First-principles data

DFT-r2SCAN gives Nb₂Mn₃Al (P6₃/mmc) an elongation of the Wulff polyhedron of 1, an ECS flatness of 1, a surface area fraction of the dominant form on the equilibrium crystal shape of 29 %, a Wulff-averaged surface energy of 2.28 J/m^2, an energy of formation of a 5 nm nanocrystal of 0.068 eV atom⁻¹ and an equilibrium morphology sphericity of 0.98. r²SCAN+rVV10 gives Ca₃MgO (Pm3̄m) an elongation of the Wulff polyhedron of 1, an ECS flatness of 1, a surface area fraction of the dominant form on the equilibrium crystal shape of 48 %, a Wulff-averaged surface energy of 0.755 J/m^2, an energy of formation of a 5 nm nanocrystal of -1.123 eV atom⁻¹ and an equilibrium morphology sphericity of 0.94. r²SCAN+rVV10 predicts that Dy10Sn3Sb3 (P-62m) has an elongation of the Wulff polyhedron of 1, an ECS flatness of 1.12, a surface area fraction of the dominant form on the equilibrium crystal shape of 39 %, a Wulff-averaged surface energy of 1.28 J/m^2, an energy of formation of a 5 nm nanocrystal of -0.728 eV atom⁻¹ and an equilibrium morphology sphericity of 0.96. DFT-r2SCAN gives Pd₇CdAs₂ (I4/mmm) an elongation of the Wulff polyhedron of 1, an ECS flatness of 1.13, a surface area fraction of the dominant form on the equilibrium crystal shape of 31 %, a Wulff-averaged surface energy of 1.124 J/m^2, an energy of formation of a 5 nm nanocrystal of -0.245 eV atom⁻¹ and an equilibrium morphology sphericity of 0.95. DFT-r2SCAN predicts that NaNi₅As₃ (Cmcm) has an elongation of the Wulff polyhedron of 1.11, an ECS flatness of 1.05, a surface area fraction of the dominant form on the equilibrium crystal shape of 19 %, a Wulff-averaged surface energy of 1.148 J/m^2, an energy of formation of a 5 nm nanocrystal of -0.232 eV atom⁻¹ and an equilibrium morphology sphericity of 0.96. r²SCAN+rVV10 gives Y₄In₂N (I4/mmm) (remark: with most of the surface rearranged) an elongation of the Wulff polyhedron of 1, an ECS flatness of 1.602, a surface area fraction of the dominant form on the equilibrium crystal shape of 36 %, a Wulff-averaged surface energy of 1.13 J/m^2, an energy of formation of a 5 nm nanocrystal of -0.715 eV atom⁻¹ and an equilibrium morphology sphericity of 0.91. DFT-r2SCAN predicts that AlB2-type zirconium diboride has an elongation of the Wulff polyhedron of 1, an ECS flatness of 1, a Wulff-averaged surface energy of 3.08 J/m^2, an energy of formation of a 5 nm nanocrystal of -0.811 eV atom⁻¹ and an equilibrium morphology sphericity of 0.94. r²SCAN+rVV10 gives Ca5Bi3 (P63/mcm) an elongation of the Wulff polyhedron of 1, an ECS flatness of 1.36, a Wulff-averaged surface energy of 0.68 J/m^2, an energy of formation of a 5 nm nanocrystal of -0.861 eV atom⁻¹ and an equilibrium morphology sphericity of 0.93.